With r2SCAN+rVV10, we obtain for monoclinic RbCaPS₄ (P2₁/m, #11) an electron mass (along b) of 0.52 m_e, an electron mass (along [101]) of 1.1 m_e and an electron mass (at 18° from [10−1]) of 1.4 m_e.